[r2SCAN meta-GGA] ThTcAsN (#129): color coordinate L* = 75, a* value = -6, CIELAB b* = 9, CIE 1976 a,b chroma = 11